Simulation summary

| Crystal | Space group | Method | Result |
|---|---|---|---|
| Cd3 S1 Te2 | Imm2 | Stillinger-Weber (force field) | volume of the unit cell (Z = 2) 367.9 Å³; volume per atom 30.66 Å³ |
| barium pyrosulfate | Cc | HSE06 | volume of the unit cell 577.6 Å³; number of atoms in the cell 40 |
| Au3 Pt1 | P4/mmm | HSE06 | volume of the unit cell (Z = 1) 67.52 Å³; volume per atom 16.88 Å³ |
| Co1 Cu3 La4 | Pm | r2SCAN+rVV10 | volume of the unit cell 190.1 Å³; number of atoms in the cell 8 |
| cubic magnesium germanide | - | r2SCAN | volume of the unit cell (12 atoms) 257.8 Å³ |
| Sn2TiO4 | P-3m1 | r2SCAN+rVV10 | volume of the unit cell (Z = 2) 232.4 Å³; volume per atom 16.60 Å³ |
| Lu2Si2O7 | C2/m | PBEsol | volume of the unit cell 275.1 Å³; number of atoms in the cell 22 |
| Au1 Sr1 | Pm$\bar{3}$m | r2SCAN | volume of the unit cell 55.20 Å³; number of formula units Z 1 |